SnNSe in P21/c by HSE06 -> high-frequency relative permittivity 10.1, index of refraction (n) 3.18, Δn 1.893, sub-bandgap reflectance 0.272, electronic polarizability 15.0 Å³ per formula unit
rubidium thallium sulfide (RbTlS2) in P-6m2, #187 by PBEsol -> bulk modulus 21 GPa